Computed values

According to r²SCAN, Pd8Pt2Sn (C2/m) has a unit cell volume of 337.0 Å³, a number of atoms in the cell of 22 and a volume per atom of 15.32 Å³.
At the MACE-MPA-0 (machine-learned potential) level, Y4CSb2 (Fmmm) shows a unit cell volume of 717.3 Å³, a number of formula units Z of 4 and a volume per atom of 25.62 Å³.
According to r2SCAN+D3(BJ), Na (Im-3m) has a unit cell volume (2 atoms) of 72.48 Å³ and a volume per atom of 36.24 Å³.
At the PET-OMat-S (machine-learned potential) level, MgHgZnCdTe4 (Cm) shows a unit cell volume of 548.2 Å³ and a number of formula units Z of 2.
According to PET-MAD-S 1.6 (machine-learned potential), TaNbTe8 (P422) has a unit cell volume of 303.5 Å³, a number of formula units Z of 1 and a volume per atom of 30.35 Å³.
According to r2SCAN+D4, PH2F3 (Cmc21) has a unit cell volume of 267.1 Å³ and a number of atoms in the cell of 24.
According to r²SCAN, Ni3Be2Zn (P4/mmm) has a unit cell volume of 115.6 Å³ and a number of formula units Z of 2.
According to rVV10, Ga5Sb3N7As (P3m1) has a unit cell volume of 262.4 Å³ and a number of formula units Z of 1.
According to MACE-MPA-0 (machine-learned potential), Ca3O2Se (I4/mmm) has a unit cell volume of 225.9 Å³, a number of formula units Z of 2 and a volume per atom of 18.82 Å³.
At the HSE level, La2Cu4GeSbP2 (I2_12_12_1) shows a unit cell volume of 738.4 Å³ and a number of formula units Z of 4.
At the GGA-PBEsol level, HfWN2 (P-6m2) shows a unit cell volume (Z = 1) of 49.46 Å³.
At the r²SCAN level, metallic silver shows a unit cell volume of 69.28 Å³ and a number of atoms in the cell of 4.